Calculated properties

[HSE06] orthorhombic indium palladium antimonide (InPd4Sb3) (Imm2, orthorhombic), (010) surface plane, 5.6 Å thick film (remark: doubtful: it includes the strain energy of another functional's geometry): specific surface energy = 1.08 J m⁻²
[r²SCAN shifted to the HSE06 gap] rhombohedral tungsten oxide (WO3) (R-3c, rhombohedral): calculated blueshift of the absorption onset from the bandgap = 0.38 eV, direct absorption onset at α = 10 μm⁻¹ = 2.97 eV, absorption coefficient at 589 nm from direct transitions = 0.00 per μm, η_max of an ideal 0.5 μm thick solar cell (direct transitions only) = 11.8 %